Ca₂TiSnO₆ (R3m) / PBEsol / unit cell volume (hexagonal axes, Z = 3) 371.5 Å³
Ba₂MgCa (Imm2) / HSE06 / volume of the conventional unit cell 355.9 Å³ / number of formula units Z 2 / volume per atom 44.48 Å³